Calculated properties

Ra$_2$PtCmO$_6$ (#225) | r²SCAN | interband imaginary permittivity ε″ at 3 eV: 3.3 | interband imaginary permittivity ε″ at 5 eV: 3.3